Q: What does r2SCAN give for Ga2InBSb4 [P-4m2, #115]?
A: The cell volume (8 atoms) is 219.5 Å³.

Task: estimate the PET-OMat-S (machine-learned potential) result for Fe4B3 [C2/c, #15].
Answer: unit cell volume (Z = 4) 239.6 Å³

Q: What does r2SCAN+U give for VO [Cmcm, #63]?
A: The conventional cell volume (32 atoms) is 320.0 Å³.

Task: estimate the r2SCAN result for ZnGeO3 [R32].
Answer: unit cell volume (hexagonal axes) 293.1 Å³, number of formula units Z 6 and volume per atom 9.769 Å³

Task: estimate the PBEsol result for CdTiO3 [Pnma].
Answer: conventional cell volume 218.7 Å³ and number of formula units Z 4

Q: What does SevenNet-l3i5+D3(BJ) (machine-learned potential) give for AlZn2SbO6 [R3]?
A: The cell volume V (hexagonal axes) is 306.8 Å³ and the number of atoms in the cell is 30.

Task: estimate the PBEsol result for HgCd7S8 [Cm, #8].
Answer: conventional cell volume (32 atoms) 796.8 Å³

Task: estimate the optPBE-vdW result for ZnHg3S3Te [R3m, #160].
Answer: unit cell volume (hexagonal axes, 24 atoms) 667.8 Å³

Task: estimate the PET-OMat-S (machine-learned potential) result for Al2Ni3Y [Cmmm, #65].
Answer: unit cell volume 179.3 Å³ and number of formula units Z 2

Task: estimate the r2SCAN result for sodalite-type Al6Cd4O12Te.
Answer: volume of the unit cell 723.6 Å³ and number of atoms in the cell 46

Task: estimate the PBE result for WMo7N8 [P2/m].
Answer: unit cell volume (16 atoms) 162.0 Å³

Q: What does PBEsol give for Ni2Pd3PtSi3 [Amm2, #38]?
A: The volume of the conventional unit cell (Z = 2) is 233.6 Å³.

Q: What does r2SCAN give for AlPtTa [F-43m, #216]?
A: The unit cell volume (Z = 4) is 219.7 Å³.

Task: estimate the MACE-MPA-0+D3(BJ) (machine-learned potential) result for Sn3GeSe8 [P2/m, #10].
Answer: unit cell volume 297.4 Å³, number of formula units Z 1 and volume per atom 24.78 Å³

Q: What does r2SCAN give for ScSrLiN2 [P2_1/c, #14]?
A: The unit-cell volume (Z = 4) is 299.0 Å³ and the volume per atom is 14.95 Å³.

Q: What does vdW-DF3-opt2 give for SnPtPd2 [P4/mmm, #123]?
A: The cell volume V is 64.72 Å³ and the number of atoms in the cell is 4.

Task: estimate the PET-OMAD-S (machine-learned potential) result for TaHf2C2N [I4mm, #107].
Answer: cell volume 138.0 Å³, number of atoms in the cell 12 and volume per atom 11.50 Å³

Task: estimate the r2SCAN result for In8Ir4Sr [I4/mmm, #139].
Answer: cell volume 522.9 Å³, number of atoms in the cell 26 and volume per atom 20.11 Å³

Q: What does rev-vdW-DF2 give for Al3B5N5P3 [P3m1, #156]?
A: The unit cell volume is 169.2 Å³, the number of formula units Z is 1 and the volume per atom is 10.57 Å³.

Q: What does Stillinger-Weber (force field) give for Zn2Cd3SeTe4 [I-4m2, #119]?
A: The cell volume V is 607.9 Å³ and the number of formula units Z is 2.

Q: What does r2SCAN give for Fe3RhIr6 [P21/m]?
A: The conventional cell volume is 271.8 Å³ and the number of formula units Z is 2.

Q: What does PBE+D3(BJ) give for B6N5P [Amm2, #38]?
A: The unit cell volume is 240.5 Å³ and the number of formula units Z is 2.

Q: What does SevenNet-l3i5 (machine-learned potential) give for Au4Bi4O4Se3S [Imm2]?
A: The cell volume is 625.1 Å³ and the number of atoms in the cell is 32.

Q: What does PBEsol give for Sn2Au [Pnnm, #58]?
A: The unit-cell volume is 148.7 Å³, the number of atoms in the cell is 6 and the volume per atom is 24.78 Å³.